crystal & space group & theory & result \\
\hline
orthorhombic HfTiTa₂Si₄ & Pmm2 & DFT-PBE & unit cell volume 130.3 Å³; number of formula units Z 1; volume per atom 16.29 Å³ \\
hexagonal GdIrSnH₂ & P6₃/mmc & DFT-r2SCAN & volume of the conventional unit cell 146.6 Å³; number of formula units Z 2 \\
rhombohedral ScAuTe₂ & R3̄m & DFT-r2SCAN & volume of the conventional unit cell (hexagonal axes) 317.0 Å³; number of atoms in the cell 12 \\
B1 zirconium nitride & - & DFT-PBE & cell volume V 97.68 Å³; number of atoms in the cell 8 \\
hexagonal Lu₂Sn & P6₃/mmc & DFT-HSE06 & unit cell volume 156.3 Å³; number of atoms in the cell 6 \\
Tl2S & P-3m1 & SCAN+rVV10 & conventional cell volume 89.92 Å³; number of formula units Z 1 \\
trigonal BiSiTe₃ & P3̄1m & r2SCAN+rVV10 & unit cell volume 336.6 Å³; number of formula units Z 2 \\
tetragonal Nb₂RuNi & P4/mmm & BEEF-vdW & cell volume 60.90 Å³; number of atoms in the cell 4 \\
orthorhombic CoPdNi₄Si₁₂ & Cmmm & DFT-PBEsol & unit-cell volume (36 atoms) 480.5 Å³ \\
TeS & P63mc & DFT-PBEsol & conventional cell volume 153.7 Å³; number of atoms in the cell 4 \\
Au3Cu2 & C2/m & DFT-r2SCAN & unit cell volume (10 atoms) 152.5 Å³ \\
hexagonal ZrPtGa & P6̄2m & DFT-r2SCAN & cell volume V (9 atoms) 158.4 Å³ \\
rhombohedral Na₃PbIn₃I₈ & R3̄m & r2SCAN+rVV10 & unit-cell volume (hexagonal axes) 1757 Å³; number of formula units Z 3 \\
livingstonite HgSb₄S₈ & - & r2SCAN+D4 & unit cell volume (Z = 8) 2531 Å³; volume per atom 24.34 Å³ \\
trigonal Ga₂As₂Te₅ & P3̄m1 & rev-vdW-DF2 & volume of the conventional unit cell 244.6 Å³; number of atoms in the cell 9; volume per atom 27.18 Å³ \\
Bi2MgCd2Br12 & P-31m & DFT-r2SCAN & volume of the unit cell (Z = 1) 561.3 Å³ \\
orthorhombic V₃C & Pnma & DFT-HSE06 & cell volume (Z = 4) 170.8 Å³ \\
monoclinic Te₂SeSO₈ & Cm & DFT-r2SCAN & unit cell volume 369.0 Å³; number of atoms in the cell 24 \\
brucite-type H₂NiO₂ & - & rev-vdW-DF2 & unit cell volume (5 atoms) 38.02 Å³; volume per atom 7.604 Å³ \\
Ti5Ga2Sn2 & P21/c & DFT-r2SCAN & cell volume V (Z = 2) 325.6 Å³; volume per atom 18.09 Å³ \\
AcCoH6 & R-3m & DFT-r2SCAN & unit cell volume (hexagonal axes) 222.2 Å³; number of atoms in the cell 24 \\
orthorhombic RuNiSi₂ & Pmc2₁ & DFT-PBE & unit cell volume 103.7 Å³; number of formula units Z 2 \\
tetragonal Sr₃O₂Se & I4/mmm & DFT-PBEsol & unit-cell volume 264.4 Å³; number of atoms in the cell 12 \\
rutile vanadium dioxide & P4₂/mnm & PET-MAD-S 1.6 (machine-learned potential) & unit cell volume (Z = 2) 57.57 Å³; volume per atom 9.595 Å³ \\